DFT results

ZnTiNb2O8 (P2) by r2SCAN (remark: without LO-TO splitting) => highest Γ-point phonon frequency 850 1/cm
CaDyReH6 (F-43m) by r2SCAN (remark: 4f levels left out) => calculated minimum direct energy gap 2.46 eV, calculated band gap including spin-orbit coupling 2.27 eV, calculated E$_{g}$^dir (with SOC) 2.33 eV
Ag2Mn2InS6 (C2/m) by r2SCAN => Ag 4d orbital occupancy per atom 9.8, barycentre of the filled part of the Ag 4d band referenced to the Fermi energy -3.70 eV, Mn 3d orbital occupancy per atom 5.2, barycentre of the filled part of the Mn 3d band referenced to the Fermi energy -3.61 eV, In 5s orbital occupancy per atom 0.9, barycentre of the filled part of the In 5s band referenced to the Fermi energy -6.92 eV
K$_{3}$Ag$_{3}$ZnF$_{8}$ (R-3m, rhombohedral) by r2SCAN => V$_{zz}$ at the K nucleus -3.02 ×10²¹ V/m², K-site field-gradient asymmetry parameter 0.64, magnitude of C$_{Q}$(K) 4.40 MHz, highest nuclear quadrupole resonance frequency of potassium 2.35 MHz, V$_{zz}$ at the Ag nucleus 5.60 ×10²¹ V/m², Ag-site field-gradient asymmetry parameter 0.43
Sr2ScOsO6 (P21/c) by r2SCAN => bulk modulus 169 GPa
Ca2Zn2P3 (C2/m) by r2SCAN => smallest phosphorus–phosphorus separation d$_{min}$ 2.25 Å, Zn–P nearest-neighbor distance 2.40 Å, Ca–P nearest-neighbor distance 2.87 Å
Mn2RuZnN (P4/mmm) by r2SCAN => maximum sphere-projected spin moment 3.01 Bohr magnetons, energy difference E$_{non}$-AM − E$_{AM}$ between the most stable non-altermagnetic and altermagnetic orders -88 meV per magnetic atom
TaWMo2 (P4/mmm) by r2SCAN => modulus of elasticity in shear 122 GPa, elastic modulus (E) 317 GPa, ν 0.30, density 14.3 g/cm³, inverse volume compressibility 269 GPa, universal anisotropy factor A$_{U}$ 0.21
CoPdSn (P4/nmm, tetragonal) by r2SCAN => density 9.54 g/cm³, energy above the convex hull of competing phases 247 meV atom⁻¹, cohesive energy E$_{c}$ 4.12 eV/atom, total DOS at the Fermi energy 0.37 per eV per atom
corundum-type Ga$_{2}$O$_{3}$, partner: Ag(111), face: (1 0 1) by r2SCAN => W$_{adh}$ with Ag(111) (DFT, r²SCAN) 0.56 J m-2, W$_{ad}$/W$_{coh}$ with Ag(111) (r2SCAN) 0.31, interface energy γ$_{int}$ with the (111) face of silver from r²SCAN 1.97 J m-2
Ba$_{2}$CdSeO$_{6}$ (Fm-3m, cubic) by SevenNet-0 (machine-learned potential) => mean atomic volume 14 Å3/atom
NbAu$_{2}$ (P6/mmm, hexagonal), platinum on the gold site, 5.56% Pt by HSE06 => DOS near E$_{F}$ (about ±0.4 eV) 0.249 states/eV per atom
SrV$_{2}$O$_{6}$ (C2/m, monoclinic) by PBEsol => frequency of the lowest Γ-point optical mode (negative values denote imaginary frequencies) 69.36 1/cm, one-third of the trace of the high-frequency dielectric tensor 3.627, direction-averaged n(0) 1.905
CuAl$_{2}$Se$_{3}$I (Cm, monoclinic) by r²SCAN+rVV10 => DOS-weighted average of E − E$_{VBM}$ over occupied I 5p states -3.20 eV
BeIn$_{2}$SnAs$_{2}$P$_{2}$ (Fmm2, orthorhombic) by HSE06 => calculated minimum direct energy gap 1.19 eV
LuMn$_{6}$Ge$_{6}$ (P6/mmm, hexagonal) by r2SCAN => average interband contribution to Im(ε) in the 800–2500 nm range 34